Calculated properties

When InCrO2 (C2/m) (biaxially strained by -1.5% in the (010) plane) is calculated with PBEsol+DMFT (remark: doubtful: the k-points may have missed a band edge, or a crossing of bands), the calculated electronic band gap is 0.29 eV.